YMgZn (space group P$\bar{6}$2m, hexagonal); r2SCAN; superconducting temperature at other mu star (0.10) 1.1 K; superconducting temperature at other mu star (0.16) 0.26 K
VW$_{4}$Si$_{10}$ (space group I4/mmm, tetragonal); r2SCAN; superconducting temperature at other mu star (0.10) 0.00 K; superconducting temperature at other mu star (0.16) 0.00 K
TiNb$_{3}$Ga$_{2}$C$_{2}$ (space group P3m1, trigonal); r2SCAN; superconducting temperature at other mu star (0.10) 0.30 K; superconducting temperature at other mu star (0.16) 0.00 K
Ti$_{3}$Se (space group Cmcm, orthorhombic); r2SCAN; superconducting temperature at other mu star (0.10) 1.8 K; superconducting temperature at other mu star (0.16) 0.41 K
Nb$_{2}$CTeSe (space group P3m1, trigonal); r2SCAN; superconducting temperature at other mu star (0.10) 0.13 K; superconducting temperature at other mu star (0.16) 0.00 K